{"formula": "Y2Mn2Ga2Ge", "sg": "C2/m", "xc": "PBEsol", "density of states within about 0.2 eV of the Fermi level [states/eV per atom]": 0.682}
{"formula": "Ag2AuCu5", "sg": "Amm2", "case": "at 5 GPa", "xc": "r²SCAN", "density of states within about 0.2 eV of the Fermi level [states/eV per atom]": 0.265}
{"formula": "HfRhP", "sg": "P-62m", "case": "on the lattice of TaRhP", "xc": "r²SCAN", "density of states within about 0.2 eV of the Fermi level [states/eV per atom]": 0.458}
{"formula": "CaFe2SiP", "sg": "I4mm", "xc": "LDA (VWN)", "density of states within about 0.2 eV of the Fermi level [states/eV per atom]": 0.777}
{"formula": "MgPtSn", "sg": "P-62m", "case": "(10-10) surface, 10.7 Å film", "xc": "MS-PBEl", "density of states within about 0.2 eV of the Fermi level [states/eV per atom]": 0.392}
{"formula": "A15 V3Sn", "case": "-1% uniaxial strain along [110]", "xc": "PBEsol", "density of states within about 0.2 eV of the Fermi level [states/eV per atom]": 1.574, "energy relative to the unstrained cell [meV/atom]": -0.173, "uniaxial stress, positive in tension [GPa]": -0.059}
{"formula": "(11-20)-oriented Ru2IrCo surface", "sg": "P-6m2", "case": "4.0 Å film", "xc": "HSE06", "density of states within about 0.2 eV of the Fermi level [states/eV per atom]": 0.447, "spin polarisation near the Fermi level [%]": 1.41, "largest spin moment on one atom [μB]": 2.245}
{"formula": "Cu2Si", "sg": "P-62m", "xc": "SCAN+rVV10", "density of states within about 0.2 eV of the Fermi level [states/eV per atom]": 0.207}
{"formula": "Au2Cu2SnSb", "sg": "I4mm", "xc": "LAK", "density of states within about 0.2 eV of the Fermi level [states/eV per atom]": 0.284}
{"formula": "LaPtSb", "sg": "P6_3mc", "xc": "r²SCAN", "density of states within about 0.2 eV of the Fermi level [states/eV per atom]": 0.265, "Drude plasma energy (mean over directions) [eV]": 1.813, "Drude plasma energy (in the basal plane) [eV]": 2.061, "Drude plasma energy (along c) [eV]": 1.169, "resistivity times mean free path, ρλ (mean over directions) [10⁻¹⁶ Ω m²]": 65.08, "resistivity times mean free path, ρλ (in the basal plane) [10⁻¹⁶ Ω m²]": 53.30}
{"formula": "MnNbZn4", "sg": "F-43m", "xc": "vdW-DF", "density of states within about 0.2 eV of the Fermi level [states/eV per atom]": 0.577, "spin polarisation near the Fermi level [%]": 45.32, "largest spin moment on one atom [μB]": 2.802}
{"formula": "Hf3ZrBi2P2", "sg": "P3m1", "xc": "HSE06", "density of states within about 0.2 eV of the Fermi level [states/eV per atom]": 0.207}
{"formula": "Y2ZnAl", "sg": "Fm-3m", "xc": "vdW-DF3-opt1", "density of states within about 0.2 eV of the Fermi level [states/eV per atom]": 0.639, "mean Fermi velocity [10⁵ m/s]": 3.528}
{"formula": "Y2AuMg", "sg": "Fm-3m", "xc": "rev-vdW-DF2", "density of states within about 0.2 eV of the Fermi level [states/eV per atom]": 0.872, "mean Fermi velocity [10⁵ m/s]": 3.269}
{"formula": "(110)-oriented Sc3Rh2Al surface", "sg": "P4/mmm", "case": "4.6 Å film", "xc": "HISS", "remark": "doubtful", "density of states within about 0.2 eV of the Fermi level [states/eV per atom]": 0.529}
{"formula": "Ag3CuRu2", "sg": "Amm2", "case": "-1.5% biaxial strain in the (001) plane", "xc": "LDA", "density of states within about 0.2 eV of the Fermi level [states/eV per atom]": 1.309, "largest spin moment on one atom [μB]": 0.001}